Simulation summary

Task: estimate the derived from diffusion Monte Carlo on cohesion (with LDA's fixed nodes) and from the RPA on formation and cohesion (on r²SCAN's orbitals) result for LiCaN [Pnma].
Answer: shortfall of the RPA's cohesive energy 0.17 eV per atom

Q: What does derived from diffusion Monte Carlo on cohesion (with LDA's fixed nodes) and from the RPA on formation and cohesion (on r²SCAN's orbitals) give for t-sodium thiophosphate?
A: The shortfall of the RPA's cohesive energy is 0.11 eV per atom.